DFT results

1. triclinic C12H28Cl2CuN4O2 [P-1]: r²SCAN+rVV10 E(VB) − E(VB−1) in the spin channel of the valence-band maximum 0.15 eV
2. monoclinic Gd2Ti2O7 [C2/m]: r2SCAN E(VB) − E(VB−1) in the spin channel of the valence-band maximum 0.21 eV
3. monoclinic Ca2VWO6 [C2/m]: r²SCAN+U E(VB) − E(VB−1) in the spin channel of the valence-band maximum 0.01 eV
4. hexagonal CsCr3S3 [P6_3/m]: r2SCAN E(VB) − E(VB−1) in the spin channel of the valence-band maximum 0.00 eV
5. orthorhombic Rb2OsBr2Cl4 [Fmmm]: r²SCAN+rVV10 E(VB) − E(VB−1) in the spin channel of the valence-band maximum 0.45 eV
6. CmBrCl2 [Pm]: r²SCAN+rVV10 E(VB) − E(VB−1) in the spin channel of the valence-band maximum 0.01 eV
7. K3CaCr2O8H [C2/m]: r²SCAN+U E(VB) − E(VB−1) in the spin channel of the valence-band maximum 0.00 eV
8. orthorhombic Ba4PdTaO8 [Cmmm]: r2SCAN E(VB) − E(VB−1) in the spin channel of the valence-band maximum 0.55 eV
9. La3AlVSe7 [P63]: r²SCAN+rVV10 E(VB) − E(VB−1) in the spin channel of the valence-band maximum 0.18 eV
10. monoclinic Mg2MnWO6 [P2_1/c]: r²SCAN+U E(VB) − E(VB−1) in the spin channel of the valence-band maximum 0.00 eV
11. monoclinic Mg2TaMoO6 [P2_1/m]: r²SCAN+U E(VB) − E(VB−1) in the spin channel of the valence-band maximum 0.00 eV
12. tetragonal GdYCu2O2S2 [P4mm]: r2SCAN E(VB) − E(VB−1) in the spin channel of the valence-band maximum 0.00 eV
13. monoclinic Na2AcPuO6 [P2_1/c]: r2SCAN E(VB) − E(VB−1) in the spin channel of the valence-band maximum 0.00 eV
14. monoclinic C4H16Cl4CuN6 [C2/c]: r²SCAN+rVV10 E(VB) − E(VB−1) in the spin channel of the valence-band maximum 0.24 eV
15. Rb3Y2NpSe6 [C2/m]: r²SCAN+rVV10 E(VB) − E(VB−1) in the spin channel of the valence-band maximum 0.01 eV